Computed values

When Ag1 Ni2 Sc3 in P4/mmm, No. 123 (-2.4% equibiaxial strain in (100)) is calculated with OFR2, the average DOS within approximately ±0.2 eV of the Fermi level is 0.700 states/eV per atom. When Sc3Bi2Se in C2/m is calculated with r2SCAN+rVV10, the Sc 3d PDOS at E_F (states/eV/Sc atom) is 0.72, the Bi 6s PDOS at E_F (states/eV/Bi atom) is 0.004, the Bi 6p PDOS at E_F (states/eV/Bi atom) is 0.097 and the Se 4p PDOS at E_F (states/eV/Se atom) is 0.040. When laitakarite (Bi4Se3) in R-3m, No. 166 (+1.2% [0001] uniaxial strain) is calculated with r2SCAN+D3(BJ), the calculated band gap is 0.00 eV. We ran r²SCAN on the F_O–V_Ge center in rutile GeO2 in P4_2/mnm, No. 136 (remark: F_O–v_Ge(+1) can rearrange into a lower defect; the host may rearrange around F_O–v_Ge(+1); the host may rearrange around F_O–v_Ge(0); F_O–v_Ge can rearrange into a lower defect) and found that its (0/+1) thermodynamic transition level above the valence band edge is 0.15 eV. When Ga2 Ge2 In1 Rh1 Sc3 in Amm2, No. 38 is calculated with r²SCAN, the Ge 4s PDOS at E_F (states/eV/Ge atom) is 0.014 and the Ge 4p PDOS at E_F (states/eV/Ge atom) is 0.063. When Hg1 Pb2 S1 Te2 in I4/mmm, No. 139 is calculated with DFT-LDA, the average DOS within approximately ±0.2 eV of the Fermi level is 0.119 states/eV per atom. We ran r²SCAN on Y6Si2TeS3 in C2/m and found that its K_0 is 77 GPa. When Mg2Zn2S3Se in Pm (-1.6% uniaxial strain along [010]) is calculated with r2SCAN0, the calculated minimum vertical band gap is 4.361 eV. When Br1 Cl1 I2 Mg1 Na2 in Immm, No. 71 is calculated with PET-MAD-S 1.6+D3(BJ) (machine-learned potential), the softest optical mode frequency at q = 0 (negative if unstable) is -59.22 1/cm. When Fe1 In2 La6 in I4/mmm, No. 139 is calculated with r²SCAN, the DOS(E_F) is 0.74 per eV per atom. We ran r²SCAN on Sc2NbRh5 in Pbam and found that its unsigned quadrupole coupling constant (QCC) of Nb is 26.7 MHz and its Nb NQR frequency ν_NQR (highest line) is 4.18 MHz. We ran r²SCAN on Cu1 Mo12 O48 Zn11 in P1, No. 1 and found that its total magnetic moment per atom is 0.01 μB per atom.